Simulation summary

When Sr<sub>2</sub>UNpS<sub>6</sub> [P2<sub>1</sub>/c] is calculated with r2SCAN+rVV10 shifted to the HSE06 gap, the refractive index n (λ → ∞) is 2.43, the optical permittivity ε<sub>opt</sub> is 5.89, the refractive index at 589 nm is 2.92, the Δn(λ → ∞) is 0.061, the birefringence (λ = 589 nm) is 0.217 and the direct absorption onset at α = 1 μm⁻¹ is 2.12 eV.
When BaY2O2 [I4/mmm] is calculated with SevenNet-l3i5 (machine-learned potential) (remark: doubtful: it relaxed to a cell whose proportions differ from the given one's by over 8%), the stiffness matrix element C44 is 25.24 GPa, the ν (Hill average) is 0.316, the longitudinal acoustic velocity (polycrystalline average) is 5.574 km/s, the transverse sound velocity v<sub>t</sub> of the polycrystalline aggregate is 2.894 km/s and the θ<sub>D</sub> from elastic constants is 317.7 K.